V3NbO6 [R3, #146]; r²SCAN+U; volume of the conventional unit cell (hexagonal axes, Z = 3) 321.9 Å³